{"compound": "trigonal InAl2PAs2", "space_group": "#156", "system": "tin substituting for aluminum (Sn_Al) (site 4 of 4), substitution level 1/16", "method": "LDA", "remark": "doubtful", "M_tot per cell [μ_B]": 0.462, "maximum site-projected spin moment [μ_B]": 0.096}
{"compound": "TlSnCl3", "space_group": "P-1", "system": "Ga substituting for Sn, 1 in 6", "method": "rVV10", "M_tot per cell [μ_B]": 1, "maximum site-projected spin moment [μ_B]": 0.286}